orthorhombic Eu$_{3}$Ge$_{5}$ (europium germanide) (space group Cmcm, #63), 151Eu Mössbauer spectrum by DFT-r2SCAN -> mean isomer shift against EuF3 -9.1 mm/s